DFT results

Within r2SCAN+rVV10, Hg₃SbAsS₃ [No. 14] is found to have a barycentre of the filled part of the As 4s band referenced to the valence band edge E_v of -10.41 eV, a 4p-projected electron count per As site in the occupied bands of 4.0, a barycentre of the filled part of the As 4p band referenced to the valence band edge E_v of -2.36 eV, a 3p-projected electron count per S site in the occupied bands of 4.8 and a barycentre of the filled part of the S 3p band referenced to the valence band edge E_v of -2.64 eV.
CsBiBr4 [P21/c] was studied in r2SCAN+rVV10, where its barycentre of the filled part of the Br 4p band referenced to the valence band edge E_v equals -1.43 eV.
KCs₂BP₂ [No. 12] was studied in r2SCAN+rVV10, where its barycentre of the filled part of the P 3p band referenced to the valence band edge E_v equals -1.45 eV.
TlPt2S3 [R-3m] was studied in r2SCAN+rVV10, where its barycentre of the filled part of the S 3p band referenced to the valence band edge E_v equals -3.51 eV.
ZrInAuTe₃ [No. 11] was studied in r2SCAN+rVV10, where its barycentre of the filled part of the Zr 4d band referenced to the valence band edge E_v equals -3.18 eV, its 5s-projected electron count per Te site in the occupied bands equals 1.8, its barycentre of the filled part of the Te 5s band referenced to the valence band edge E_v equals -11.87 eV, its 5p-projected electron count per Te site in the occupied bands equals 4.4 and its barycentre of the filled part of the Te 5p band referenced to the valence band edge E_v equals -3.33 eV.
Within r2SCAN+rVV10, Cs2BiInBr6 [P21/c] is found to have a barycentre of the filled part of the In 5s band referenced to the valence band edge E_v of -3.25 eV, a 5p-projected electron count per In site in the occupied bands of 1.0, a 4p-projected electron count per Br site in the occupied bands of 5.5 and a barycentre of the filled part of the Br 4p band referenced to the valence band edge E_v of -3.23 eV.
Cu₂BaP₂Se₆ [No. 2] was studied in r2SCAN+rVV10, where its barycentre of the filled part of the Se 4p band referenced to the valence band edge E_v equals -2.84 eV.
Within r2SCAN+rVV10, Mg2PbBi2 [P-3m1] is found to have a barycentre of the filled part of the Bi 6p band referenced to the valence band edge E_v of -1.97 eV.
Within r2SCAN+U, PuCdKBr₆ [No. 163] is found to have a barycentre of the filled part of the Pu 5f band referenced to the valence band edge E_v of -0.58 eV, a 4p-projected electron count per Br site in the occupied bands of 5.5 and a barycentre of the filled part of the Br 4p band referenced to the valence band edge E_v of -1.95 eV.
Within r²SCAN, GaInZnSe₂S₂ [No. 1] is found to have a barycentre of the filled part of the Ga 4s band referenced to the valence band edge E_v of -7.21 eV, a 4p-projected electron count per Ga site in the occupied bands of 1.7, a 4p-projected electron count per Se site in the occupied bands of 4.6, a barycentre of the filled part of the Se 4p band referenced to the valence band edge E_v of -1.99 eV, a 3p-projected electron count per S site in the occupied bands of 4.8 and a barycentre of the filled part of the S 3p band referenced to the valence band edge E_v of -2.37 eV.
Within r2SCAN+rVV10, Rb₂SiAs₂ [No. 72] is found to have a barycentre of the filled part of the As 4p band referenced to the valence band edge E_v of -2.16 eV.
Ga₂CoSe₄ [No. 82] was studied in r²SCAN, where its barycentre of the filled part of the Se 4p band referenced to the valence band edge E_v equals -2.53 eV.
Within r2SCAN+rVV10, BiCe₃Rb₄Te₈ [No. 166] is found to have a barycentre of the filled part of the Bi 6s band referenced to the valence band edge E_v of -11.17 eV, a 6p-projected electron count per Bi site in the occupied bands of 2.4, a 5s-projected electron count per Te site in the occupied bands of 1.7, a barycentre of the filled part of the Te 5s band referenced to the valence band edge E_v of -10.47 eV, a 5p-projected electron count per Te site in the occupied bands of 4.8 and a barycentre of the filled part of the Te 5p band referenced to the valence band edge E_v of -2.02 eV.